MACE-MPA-0 (machine-learned potential) gives LiNb2O5 (Pmmn, No. 59) a volume of the conventional unit cell of 206.2 Å³ and a number of atoms in the cell of 16.